We ran r2SCAN+U on Ac4 Co3 Na1 O12 (Im-3) and found that its interband imaginary permittivity ε″ at 3 eV is 3.1 and its interband imaginary permittivity ε″ at 5 eV is 1.7.
We ran r²SCAN on B2 Hf2 Ru5 Ta1 (P4/mbm) and found that its interband imaginary permittivity ε″ at 0.5 eV is 15, its interband imaginary permittivity ε″ at 0.75 eV is 11, its interband imaginary permittivity ε″ at 1 eV is 9.3, its interband imaginary permittivity ε″ at 1.25 eV is 13, its interband imaginary permittivity ε″ at 1.5 eV is 16 and its interband imaginary permittivity ε″ at 2 eV is 25.
We ran r²SCAN on Mg4 Y1 Zn1 (Pmma) and found that its interband imaginary permittivity ε″ at 0.5 eV is 46, its interband imaginary permittivity ε″ at 0.75 eV is 48, its interband imaginary permittivity ε″ at 1 eV is 54, its interband imaginary permittivity ε″ at 1.25 eV is 54, its interband imaginary permittivity ε″ at 1.5 eV is 39 and its interband imaginary permittivity ε″ at 2 eV is 22.
When Au4 In3 La1 (R-3m) is calculated with r²SCAN, the interband imaginary permittivity ε″ at 3 eV is 13 and the interband imaginary permittivity ε″ at 5 eV is 4.6.
We ran r²SCAN on Sr2Au3GaGe4 (P-4m2) and found that its interband imaginary permittivity ε″ at 3 eV is 12 and its interband imaginary permittivity ε″ at 5 eV is 6.6.
When NiPd2Ga8 (C2/m) is calculated with r²SCAN, the interband imaginary permittivity ε″ at 3 eV is 13 and the interband imaginary permittivity ε″ at 5 eV is 7.8.
We ran r²SCAN on Au1 La1 Pd1 Sn1 (P63mc) and found that its interband imaginary permittivity ε″ at 3 eV is 11 and its interband imaginary permittivity ε″ at 5 eV is 8.9.
When Au1 Ge2 (Pnnm) is calculated with r²SCAN, the interband imaginary permittivity ε″ at 0.5 eV is 32, the interband imaginary permittivity ε″ at 0.75 eV is 22, the interband imaginary permittivity ε″ at 1 eV is 21, the interband imaginary permittivity ε″ at 1.25 eV is 21, the interband imaginary permittivity ε″ at 1.5 eV is 25 and the interband imaginary permittivity ε″ at 2 eV is 29.
When As1 Au4 La1 (F-43m) is calculated with r²SCAN, the interband imaginary permittivity ε″ at 0.5 eV is 25, the interband imaginary permittivity ε″ at 0.75 eV is 30, the interband imaginary permittivity ε″ at 1 eV is 28, the interband imaginary permittivity ε″ at 1.25 eV is 26, the interband imaginary permittivity ε″ at 1.5 eV is 46 and the interband imaginary permittivity ε″ at 2 eV is 24.
When Ga2 Rh1 Sr1 (Pnma) is calculated with r²SCAN, the interband imaginary permittivity ε″ at 3 eV is 13 and the interband imaginary permittivity ε″ at 5 eV is 6.1.
When ordered Sr0.5Ca0.5Ni (Amm2) is calculated with r²SCAN, the interband imaginary permittivity ε″ at 3 eV is 9.7 and the interband imaginary permittivity ε″ at 5 eV is 2.9.
We ran r²SCAN on ordered NbW1.5Mo1.5 (Immm) and found that its interband imaginary permittivity ε″ at 3 eV is 21 and its interband imaginary permittivity ε″ at 5 eV is 24.
We ran r²SCAN on Ga1 La2 Mg1 N1 (P4/mmm) and found that its interband imaginary permittivity ε″ at 3 eV is 9.2 and its interband imaginary permittivity ε″ at 5 eV is 7.4.
We ran r2SCAN+rVV10 on K1 Np1 S3 (Pm-3m) and found that its interband imaginary permittivity ε″ at 0.5 eV is 10, its interband imaginary permittivity ε″ at 0.75 eV is 9.7, its interband imaginary permittivity ε″ at 1 eV is 4.8, its interband imaginary permittivity ε″ at 1.25 eV is 3.8, its interband imaginary permittivity ε″ at 1.5 eV is 4.6 and its interband imaginary permittivity ε″ at 2 eV is 5.1.
When Ba1 Mg6 Sr5 (Cmmm) is calculated with r²SCAN, the interband imaginary permittivity ε″ at 0.5 eV is 67, the interband imaginary permittivity ε″ at 0.75 eV is 27, the interband imaginary permittivity ε″ at 1 eV is 13, the interband imaginary permittivity ε″ at 1.25 eV is 8.5, the interband imaginary permittivity ε″ at 1.5 eV is 9.0 and the interband imaginary permittivity ε″ at 2 eV is 12.
We ran r²SCAN on La3YAu4 (P4/mmm) and found that its interband imaginary permittivity ε″ at 3 eV is 4.2 and its interband imaginary permittivity ε″ at 5 eV is 9.2.
We ran r2SCAN+rVV10 on SrPtSb2 (P21/m) and found that its interband imaginary permittivity ε″ at 0.5 eV is 63, its interband imaginary permittivity ε″ at 0.75 eV is 36, its interband imaginary permittivity ε″ at 1 eV is 22, its interband imaginary permittivity ε″ at 1.25 eV is 15, its interband imaginary permittivity ε″ at 1.5 eV is 14 and its interband imaginary permittivity ε″ at 2 eV is 12.
When ZnSn2 (Fm-3m) is calculated with r²SCAN, the interband imaginary permittivity ε″ at 0.5 eV is 123, the interband imaginary permittivity ε″ at 0.75 eV is 55, the interband imaginary permittivity ε″ at 1 eV is 32, the interband imaginary permittivity ε″ at 1.25 eV is 25, the interband imaginary permittivity ε″ at 1.5 eV is 25 and the interband imaginary permittivity ε″ at 2 eV is 6.8.
We ran r²SCAN on SrCaAg (Pnma) and found that its interband imaginary permittivity ε″ at 0.5 eV is 63, its interband imaginary permittivity ε″ at 0.75 eV is 41, its interband imaginary permittivity ε″ at 1 eV is 29, its interband imaginary permittivity ε″ at 1.25 eV is 24, its interband imaginary permittivity ε″ at 1.5 eV is 17 and its interband imaginary permittivity ε″ at 2 eV is 6.6.
When Cu9 Ga4 Sr1 (I4/mcm) is calculated with r²SCAN, the interband imaginary permittivity ε″ at 0.5 eV is 142, the interband imaginary permittivity ε″ at 0.75 eV is 66, the interband imaginary permittivity ε″ at 1 eV is 39, the interband imaginary permittivity ε″ at 1.25 eV is 22, the interband imaginary permittivity ε″ at 1.5 eV is 12 and the interband imaginary permittivity ε″ at 2 eV is 14.
We ran r²SCAN on Ga9 Mg3 Ni2 (Immm) and found that its interband imaginary permittivity ε″ at 0.5 eV is 46, its interband imaginary permittivity ε″ at 0.75 eV is 45, its interband imaginary permittivity ε″ at 1 eV is 40, its interband imaginary permittivity ε″ at 1.25 eV is 54, its interband imaginary permittivity ε″ at 1.5 eV is 47 and its interband imaginary permittivity ε″ at 2 eV is 33.
When Ca1 Cu6 Ga2 (P4/mmm) is calculated with r²SCAN, the interband imaginary permittivity ε″ at 0.5 eV is 112, the interband imaginary permittivity ε″ at 0.75 eV is 64, the interband imaginary permittivity ε″ at 1 eV is 29, the interband imaginary permittivity ε″ at 1.25 eV is 21, the interband imaginary permittivity ε″ at 1.5 eV is 15 and the interband imaginary permittivity ε″ at 2 eV is 11.
We ran r2SCAN+rVV10 on Ca3 La1 Te6 Y2 (C2/m) and found that its interband imaginary permittivity ε″ at 3 eV is 3.0 and its interband imaginary permittivity ε″ at 5 eV is 8.9.
We ran r²SCAN on Ca1 In2 Mg3 (C2/m) and found that its interband imaginary permittivity ε″ at 3 eV is 10 and its interband imaginary permittivity ε″ at 5 eV is 2.5.
When Ga3 Ge2 La3 Rh1 (P-62m) is calculated with r²SCAN, the interband imaginary permittivity ε″ at 3 eV is 20 and the interband imaginary permittivity ε″ at 5 eV is 7.0.
We ran r²SCAN on Ba2 Pd1 Pt3 Sb4 (P-4m2) and found that its interband imaginary permittivity ε″ at 3 eV is 8.4 and its interband imaginary permittivity ε″ at 5 eV is 7.8.
We ran r²SCAN on Au6 Sc1 Y1 (C2/m) and found that its interband imaginary permittivity ε″ at 0.5 eV is 68, its interband imaginary permittivity ε″ at 0.75 eV is 45, its interband imaginary permittivity ε″ at 1 eV is 33, its interband imaginary permittivity ε″ at 1.25 eV is 22, its interband imaginary permittivity ε″ at 1.5 eV is 11 and its interband imaginary permittivity ε″ at 2 eV is 10.
We ran r²SCAN on Sc4IrCu2Al (R-3m) and found that its interband imaginary permittivity ε″ at 3 eV is 11 and its interband imaginary permittivity ε″ at 5 eV is 11.
We ran r2SCAN+rVV10 on Bi1 Se4 Y5 (C2/m) and found that its interband imaginary permittivity ε″ at 0.5 eV is 66, its interband imaginary permittivity ε″ at 0.75 eV is 20, its interband imaginary permittivity ε″ at 1 eV is 8.5, its interband imaginary permittivity ε″ at 1.25 eV is 4.9, its interband imaginary permittivity ε″ at 1.5 eV is 3.7 and its interband imaginary permittivity ε″ at 2 eV is 3.2.
We ran r²SCAN on ScCoPdIn (F-43m) and found that its interband imaginary permittivity ε″ at 3 eV is 9.3 and its interband imaginary permittivity ε″ at 5 eV is 8.2.
We ran r²SCAN on Hf6IrSn (R-3) and found that its interband imaginary permittivity ε″ at 0.5 eV is 79, its interband imaginary permittivity ε″ at 0.75 eV is 56, its interband imaginary permittivity ε″ at 1 eV is 37, its interband imaginary permittivity ε″ at 1.25 eV is 30, its interband imaginary permittivity ε″ at 1.5 eV is 28 and its interband imaginary permittivity ε″ at 2 eV is 24.
We ran r²SCAN on Al4 Ir1 Pt3 Y2 (P-4m2) and found that its interband imaginary permittivity ε″ at 0.5 eV is 68, its interband imaginary permittivity ε″ at 0.75 eV is 39, its interband imaginary permittivity ε″ at 1 eV is 31, its interband imaginary permittivity ε″ at 1.25 eV is 25, its interband imaginary permittivity ε″ at 1.5 eV is 23 and its interband imaginary permittivity ε″ at 2 eV is 16.